First-principles data

Formula; Space group; Functional; Result
KInTe2; No. 140; PET-MAD-S 1.6 (machine-learned potential); "unit cell volume 560.5 Å³; number of formula units Z 4"
ZrTiSi2; No. 31; PBEsol; "volume of the unit cell 127.3 Å³; number of formula units Z 2"
Cs4SnPb3Br12; No. 87; r2SCAN; "unit cell volume 1615 Å³; number of atoms in the cell 40; volume per atom 40.37 Å³"
TaNb3B2C2; Cm; PBEsol; "cell volume V 171.6 Å³; number of atoms in the cell 16; volume per atom 10.73 Å³"
CaCdSiS4; No. 40; r²SCAN+rVV10; "unit cell volume (28 atoms) 617.7 Å³; volume per atom 22.06 Å³"
Cd3Zn3S4Te2; No. 156; HSE06; volume of the conventional unit cell (Z = 1) 307.7 Å³
Ba4In2Am2O11; No. 38; r2SCAN; cell volume (Z = 2) 637.6 Å³
Ge2BiSbTeSe4; No. 8; PET-OMat-S (machine-learned potential); "volume of the unit cell 530.7 Å³; number of atoms in the cell 18; volume per atom 29.48 Å³"
CGe3Si6; Imm2; PBEsol; "cell volume (20 atoms) 375.2 Å³; volume per atom 18.76 Å³"
PdAgAl2; P4/mmm; r2SCAN; "cell volume V 60.47 Å³; number of formula units Z 1"
BaSrIn2; P4/mmm; r2SCAN; "conventional cell volume 144.4 Å³; number of formula units Z 1"
Cr3FeCo4; P2/m; PET-OMat-S (machine-learned potential); volume of the unit cell (16 atoms) 170.3 Å³
BaYCuS3; Cmcm; r²SCAN+rVV10; "cell volume V 546.5 Å³; number of atoms in the cell 24"
tetragonal SiS2; I-42d; PBEsol; "cell volume 260.2 Å³; number of formula units Z 4"
Sb2B3N5; No. 160; PET-OMAD-S (machine-learned potential); volume of the unit cell (hexagonal axes, 30 atoms) 295.0 Å³
Al5GaN6; No. 157; r2SCAN; "cell volume (Z = 1) 126.8 Å³; volume per atom 10.57 Å³"